hexagonal Na3As (sodium arsenide) (space group #185) by r²SCAN -> density 2.42 g/cm³, energy above competing phases -243 meV/atom, cohesive energy 2.08 eV/atom; vs experimental value: Na3As (P63/mmc): density = 2.36 g/cm³